Hf2Co2Sn in Cmmm, #65 by r2SCAN -> K_0 119 GPa
Ti3NbCo2 in P4/mmm, #123 by r2SCAN -> K_0 171 GPa
CaNiRuGe2 in I-4m2, #119 by PBEsol -> K_0 111 GPa
Cd2Sn2SbP3 in C2, #5 by r2SCAN+rVV10 -> K_0 60 GPa
NiInBi in P63mc, #186 by PET-OMat-S (machine-learned potential) -> K_0 62 GPa
TaZn7 in Fm-3m, #225 by r2SCAN -> K_0 112 GPa
FeC2N2Se2 in C2/m by rVV10 (remark: not the ground state) -> K_0 24 GPa
InAl5As3P3 in P3m1, #156 by SevenNet-l3i5 (machine-learned potential) -> K_0 68 GPa